Crystal; Space group; Method; Result
Mn3Al2Si3O12; Ia-3d; r2SCAN+U; "cell volume V 1570 Å³; number of formula units Z 8"
germanium monosulfide; Pmn2₁; rVV10; "cell volume V 88.68 Å³; number of formula units Z 2"
Na₂LiSbO₄; P6̄m2; SevenNet-l3i5 (machine-learned potential); cell volume V (8 atoms) 106.4 Å³
PbGa₂Se₂Te₂; Cccm; r²SCAN; cell volume V (Z = 4) 838.2 Å³